Computed values

Task: estimate the r2SCAN+rVV10 result for NiPtHfSi₂ [I-4m2].
Answer: volume of the conventional unit cell 145.0 Å³ and number of formula units Z 2

Task: estimate the PET-OMat-S (machine-learned potential) result for cesium hexachlorogermanate [Fm-3m].
Answer: cell volume 1189 Å³ and number of atoms in the cell 36